Simulation summary

BiGa4Sb3 in P-43m / r²SCAN, with independent particles / film's extinction coefficient k at 365 nm 2.32 / film's refractive index n at 365 nm 4.11
Sn5Pt5Zr4Sc in R3m / DFT-r2SCAN / mean Bader charge (Sc) 1.67 e / mean Bader charge (Zr) 1.76 e / mean Bader charge (Pt) -1.89 e / mean Bader charge (Sn) 0.15 e
Ir2CrMn in P2/m / DFT-r2SCAN (remark: doubtful: it includes the strain energy of another functional's geometry) / formation energy -0.04 eV per atom
La2O2Te in P63/mmc, for T = 600 K / DFT-r2SCAN / lattice thermal conductivity within one 100 nm grain (a) 2.6 W/(m K) / lattice thermal conductivity within one 100 nm grain (b) 2.6 W/(m K) / lattice thermal conductivity within one 100 nm grain (c) 2.8 W/(m K)